Simulation summary

## tetragonal BiO8SmV2 in I-4, no. 82
DFT (r2SCAN) results
unit cell volume: 301.4 Å³
number of atoms in the cell: 24

## Sc2O2S in P-3m1
PET-OMAD-S (machine-learned potential) results
unit cell volume (5 atoms): 66.18 Å³
volume per atom: 13.24 Å³

## monoclinic IrNi2PdSi4 in Pm, no. 6
DFT (PBEsol) results
unit cell volume (Z = 1): 105.6 Å³

## VCr3Se5S in P1
DFT (PBEsol) results
unit cell volume (Z = 1): 183.4 Å³

## rhombohedral CdPbSSe in R3m, no. 160
SevenNet-0 (machine-learned potential) results
unit cell volume (hexagonal axes, Z = 3): 312.5 Å³

## trigonal Ir2LiTb3 in P-3m1, no. 164
DFT (r2SCAN) results
unit cell volume: 247.9 Å³
number of atoms in the cell: 12

## Pb2Si3 in Cm
DFT (PBEsol) results
unit cell volume (Z = 4): 542.8 Å³

## Ba2NbVO6 in I4/mmm
hybrid DFT (HSE06) results
unit cell volume: 263.0 Å³
number of formula units Z: 2
volume per atom: 13.15 Å³